Calculated properties

At the DFT (r2SCAN) level, tetragonal BaMg2Te3 in P-4m2, #115 shows a conventional cell volume of 210.1 Å³ and a number of atoms in the cell of 6.
According to r2SCANh, orthorhombic CaN6Ti4 in Cmcm, #63 has a unit-cell volume of 463.3 Å³ and a number of atoms in the cell of 44.
At the DFT (r2SCAN) level, cubic Se3W in Im-3, #204 shows a unit cell volume of 716.2 Å³, a number of atoms in the cell of 32 and a volume per atom of 22.38 Å³.
According to DFT (r2SCAN), monoclinic AlCaGeO6Sm in Pc, #7 has a unit cell volume (20 atoms) of 208.4 Å³.
According to rev-vdW-DF2, hexagonal NbS2Te2W in P-6m2, #187 has a unit cell volume of 130.2 Å³ and a number of formula units Z of 1.
According to DFT (PBE), cubic Pt in Fm-3m, #225 has a unit cell volume of 62.34 Å³ and a number of atoms in the cell of 4.
At the PET-OMAD-S (machine-learned potential) level, Ti2Li in I4/mmm shows a unit cell volume (6 atoms) of 104.3 Å³.
According to vdW-DF-cx, ilmenite-type AsLiO3 has a volume of the unit cell (hexagonal axes, Z = 6) of 296.8 Å³ and a volume per atom of 9.892 Å³.
At the r2SCAN+rVV10 level, tetragonal BiCl2NdO2 in P4/nmm, #129 shows a cell volume V of 220.9 Å³ and a number of atoms in the cell of 12.
According to SevenNet-0 (machine-learned potential), hexagonal Co8Ge3Si in P-6m2, #187 has a unit cell volume of 137.1 Å³, a number of formula units Z of 1 and a volume per atom of 11.42 Å³.
At the DFT (PBEsol) level, CsCl-type InPd shows a volume of the conventional unit cell of 34.21 Å³, a number of atoms in the cell of 2 and a volume per atom of 17.10 Å³.
At the DFT (PBEsol) level, tetragonal NbPPtSi in P4/nmm, #129 shows a cell volume (Z = 2) of 119.7 Å³.
At the EAM (force field) level, orthorhombic MoW2 in Fmmm, #69 shows a unit cell volume of 190.1 Å³ and a number of formula units Z of 4.
At the HSE06+D3 level, monoclinic Li2CO3·H2O in P21/c, #14 shows a conventional cell volume of 299.2 Å³ and a number of atoms in the cell of 36.
According to DFT (PBEsol), tetragonal GaPt2Zn in I4/mmm, #139 has a unit cell volume (Z = 2) of 113.8 Å³.
At the DFT (PBEsol) level, rock-salt AgCl in Fm-3m shows a unit cell volume of 163.0 Å³ and a number of formula units Z of 4.